Calculated properties

[r²SCAN] Ba-Sr-Sn compound BaSr3Sn2 in Pmc21, #26: calculated electronic band gap = 0.45 eV
[HSE] rhombohedral LaAlO3 in R-3c, interstitial H next to interstitial H: pairing energy (neutral defects, > 0 is attractive) = 4.01 eV
[r2SCAN shifted to the HSE06 gap] lithium actinium ruthenium hydride (LiAcRuH6) in P-6m2, #187: calculated onset–gap separation (E_onset − E_gap) = 0.45 eV, direct absorption edge (α = 10 μm⁻¹) = 2.52 eV, 589 nm absorption coefficient due to k-conserving transitions = 7.1 per μm, ideal solar conversion efficiency of a 0.5 micron thick PV cell without phonon-assisted absorption = 20.1 %
[PBE0] magnesium oxide (MgO), nearest-neighbor H_i–Ti_Mg pair: pairing energy ((Ti_Mg-H_i)³⁺ from Ti_Mg²⁺ + H_i⁺, > 0 is attractive) = -0.71 eV, pairing energy ((Ti_Mg-H_i)²⁺ from Ti_Mg⁺ + H_i⁺, > 0 is attractive) = -0.34 eV, pairing energy ((Ti_Mg-H_i)⁺ from Ti_Mg⁰ + H_i⁺, > 0 is attractive) = 0.90 eV, pairing energy ((Ti_Mg-H_i)⁰ from Ti_Mg⁺ + H_i⁻, > 0 is attractive) = 1.59 eV, pairing energy ((Ti_Mg-H_i)⁻ from Ti_Mg⁰ + H_i⁻, > 0 is attractive) = 0.96 eV
[r2SCAN+rVV10] Ag(001) on SrF2(111) (fluorite structure) (remark: this method failed a lab check: a work of adhesion's change between two substrates): W_sep = 0.43 J m-2, work of adhesion (capped at twice the metal surface energy) = 0.43 J m-2, Young contact angle θ_Y = 132 degrees
[r2SCAN+D4] lithium silver selenide (LiAgSe) in R-3m, #166: crystal density = 5.39 g/cm³, total density of states (TDOS) at E_F = 0.003 per eV per atom
[HSE] C14H12BrN5O2 in P-1: calculated minimum vertical gap between the valence and conduction bands = 2.99 eV, calculated energy gap including spin-orbit interaction = 2.99 eV
[r²SCAN] Ca2PdIrIn in Pmmn, Pmmn order with 100% unlike pairs: unit-cell parameter a = 4.359 Å, b lattice parameter = 5.900 Å, unit-cell parameter c = 17.47 Å, crystal density = 7.297 g/cm³, average nearest-neighbor distance ⟨d_NN⟩ = 2.819 Å
[the study of doping limits (r2SCAN, against HSE06's band edges)] Rb2CdGeSe4 in I-42m, #121: depth of the n-type pinning level below the bottom of the conduction band = 1.07 eV
[r²SCAN] Pt7GaGe2Bi2 in I4/mmm: interband ε_2 averaged over 800–2500 nm = 40
[MACE-MPA-0 (machine-learned potential)] manganese iridium cobalt silicide (MnIrCoSi) in Imm2, #44: V/N = 12.5 Å^3/atom
[r2SCAN+rVV10] strontium uranium sulfide (Sr2U3S8) in C2/m, #12: size of the spin moment per uranium atom with spin-orbit interaction included = 1.78 μB, net spin moment with SOC = 5.67 μB per formula unit
[GGA-PBEsol] KAg2Sb in Fm-3m, on the lattice of KNa2Sb: average nearest-neighbor distance ⟨d_NN⟩ = 3.323 Å, average Ag-site bond length (8 nearest neighbors) = 3.323 Å
[r2SCAN+DMFT at 600 K with a fixed double counting] Fe-Ti-Ga compound Fe2TiGa in Fm-3m, #225 (remark: with mostly assumed scattering): κ_el (DMFT, PM phase, T = 600 K) = 15.4 W/m-K
[r²SCAN] La4CS3 in P2/c, #13 (remark: metallic, and in good metals electrons carry most of the heat): B/G ratio = 1.79, speed of sound (longitudinal) = 5.13 km s⁻¹, transverse speed of sound = 2.90 km s⁻¹, mean sound speed = 3.23 km s⁻¹, T_Debye = 330 K, minimal lattice thermal conductivity (k_min) = 0.72 W/m-K
[r²SCAN] strontium cobalt ruthenium arsenide (SrCoRuAs2) in I-4m2, #119: Sr 4d projected DOS at the Fermi level (states/eV per Sr atom) = 0.39, Co 3d projected DOS at the Fermi level (states/eV per Co atom) = 0.51, Ru 4d projected DOS at the Fermi level (states/eV per Ru atom) = 0.44, As 4s projected DOS at the Fermi level (states/eV per As atom) = 0.016, As 4p projected DOS at the Fermi level (states/eV per As atom) = 0.20